CsRb3Mg2Sn2 [Pm]
functional: LDA
cell volume: 320.2 Å³
number of formula units Z: 1

rock-salt MgS [Fm-3m]
functional: LDA
cell volume (Z = 4): 138.0 Å³
volume per atom: 17.25 Å³

monoclinic MgB2SeS3 [Cm, No. 8]
functional: optPBE-vdW
cell volume (14 atoms): 258.5 Å³

Ti4ZrRh [P4/mmm]
functional: r2SCAN
cell volume: 103.8 Å³
number of atoms in the cell: 6
volume per atom: 17.30 Å³

Sc3Au4Ga2 [C2/m]
functional: r2SCAN
cell volume: 331.0 Å³
number of atoms in the cell: 18

triclinic CrAs2O7 [P-1, No. 2]
functional: r²SCAN+U
cell volume (10 atoms): 131.8 Å³

monoclinic BaRh3As2 [C2/m, No. 12]
functional: r2SCAN
cell volume: 477.6 Å³
number of atoms in the cell: 24
volume per atom: 19.90 Å³

orthorhombic Nb5Al3 [Cmmm, No. 65]
functional: HSE06
cell volume (Z = 2): 271.6 Å³

tetragonal YNi2Cu4 [I4/mmm, No. 139]
functional: PBEsol
cell volume: 183.2 Å³
number of atoms in the cell: 14

tetragonal Ir5Cu [P4/mmm, No. 123]
functional: r2SCAN
cell volume (Z = 1): 83.43 Å³

monoclinic La6O8(O2) [Cm, No. 8]
functional: r2SCAN
cell volume: 508.8 Å³
number of atoms in the cell: 32

KAuI2 [R-3m]
functional: r²SCAN+rVV10
cell volume (hexagonal axes): 617.3 Å³
number of formula units Z: 3

orthorhombic FePdNi [Imm2, No. 44]
functional: LDA
cell volume: 71.18 Å³
number of atoms in the cell: 6
volume per atom: 11.86 Å³

rhombohedral IrAlF6 [R-3, No. 148]
functional: PBEsol
cell volume (hexagonal axes, 24 atoms): 274.4 Å³

hexagonal YNiAl [P-62m, No. 189]
functional: LAK
cell volume: 167.9 Å³
number of atoms in the cell: 9

orthorhombic YW15Rh48 [Fmm2, No. 42]
functional: PBEsol
cell volume (256 atoms): 3574 Å³

Ba2Sc2Se5 [Pnna]
functional: r2SCAN
cell volume (Z = 4): 1039 Å³

monoclinic MgBe2Br6 [C2/m, No. 12]
functional: rev-vdW-DF2
cell volume (Z = 2): 442.8 Å³

tetragonal W2NiAl5 [P4/mmm, No. 123]
functional: MACE-MPA-0 (machine-learned potential)
cell volume (Z = 1): 114.1 Å³

RhPdO2 [R-3m]
functional: SOGGA
cell volume (hexagonal axes): 140.2 Å³
number of atoms in the cell: 12

orthorhombic Nb2Pd3S8 [Pbam, No. 55]
functional: r2SCAN
cell volume (Z = 2): 541.3 Å³

cubic KF [Fm-3m, No. 225]
functional: SCAN
cell volume: 147.4 Å³
number of formula units Z: 4

orthorhombic ordered W0.5Mo0.5Si2 [Cmme, No. 67]
functional: PBE
cell volume: 329.7 Å³
number of atoms in the cell: 24

monoclinic TaNbSe3 [P21/m, No. 11]
functional: r2SCAN
cell volume (Z = 2): 205.8 Å³